Computed values

Calculations on the (110) surface of Ir3PtGa4 intermetallic [P4/mmm] (4.1 Å film) with DFT-r2SCAN yield a surface energy σ of 1.8 J/m^2.
Calculations on TbCuOS [P4/nmm] with DFT-HSE06 (remark: 4f levels left out) yield a calculated minimum direct energy gap of 2.73 eV and a calculated SOC-corrected band gap of 2.72 eV.
Calculations on the (110) surface of CuHg2GaS4 (copper mercury gallium sulfide) [I-42m] with DFT-r2SCAN yield a surface energy σ of 0.4 J/m^2.
With DFT-r2SCAN, we obtain for PtBe3Al2 intermetallic [R3m] a magnetic moment per atom of 0.0 μB/atom.
With DFT-r2SCAN, we obtain for LaZnGe (lanthanum zinc germanide) [P6_3/mmc] (remark: metallic, and in good metals electrons carry most of the heat) a B/G of 1.48, a speed of sound (longitudinal) of 4.64 km/s, a v_t of 2.77 km/s, an average speed of sound of 3.06 km/s, a Debye characteristic temperature of 320 K and a minimum lattice contribution to the thermal conductivity of 0.70 W m⁻¹ K⁻¹.
Calculations on LaHBrCl [R3m] with r2SCAN+rVV10 yield a zz component of the La electric-field-gradient tensor in its principal axis system of 10.5 ×10²¹ V/m², an asymmetry parameter of the electric field gradient at La of 0.00, a La NQCC (absolute value) of 52.4 MHz, a highest NQR transition frequency for La of 11.2 MHz, a zz component of the H electric-field-gradient tensor in its principal axis system of -0.40 ×10²¹ V/m² and an asymmetry parameter of the electric field gradient at H of 0.00.
With DFT-HSE06, we obtain for Sr3Lu4O9 (strontium lutetium oxide) [R3] a calculated minimum direct energy gap of 5.00 eV.
With r2SCAN+U+rVV10, we obtain for CuMnCl5 (copper manganese chloride) [C2/c] a local magnetic moment on Cu of -0.57 μ_B and a local magnetic moment on Mn of 3.82 μ_B.
Calculations on L10 PtHg with r2SCANh yield a ΔH_f of -0.1 eV per atom.
With rev-vdW-DF2, we obtain for In2S2Se [Immm] an arithmetic mean of the Voigt and Reuss shear moduli of 23.41 GPa, an aggregate Young's modulus Y (VRH) of 59.63 GPa, a Poisson's ratio (Voigt–Reuss–Hill average) of 0.274, a polycrystalline longitudinal elastic wave velocity v_l of 3.912 km/s and an isotropic aggregate V_S of 2.184 km/s.
Calculations on SrSn4 intermetallic [Cmcm] with the Boltzmann equation for a metal (on r2SCAN's electron-phonon coupling, with PBEsol's spin-orbit correction) yield an electron MFP at 300 K (r²SCAN, incl. SOC correction if any) of 3.3 nm, a r2SCAN electron-phonon resistivity at 300 K, SOC-corrected where applicable of 52.37 μΩ·cm, a r2SCAN resistivity of a square wire of width 8 nm at 300 K, including any spin-orbit correction of 51.2 μΩ·cm, a Drude scattering time τ at 300 K of 3.77 fs, a r2SCAN electrical resistivity anisotropy ratio (max/min, including any SOC correction) of 1.85 and an electrical resistivity due to phonon scattering at 300 K in the direction of highest conductivity (r²SCAN plus any spin-orbit coupling correction) of 37.80 μΩ·cm.
With r2SCAN with HSE06 band edges, we obtain for a Zn-on-Mg antisite defect (Zn_Mg) in ordered Mg0.25Zn0.75S [I-42m] (in the growth that favours it most) a formation energy (E_F = E_g/2) of -0.07 eV.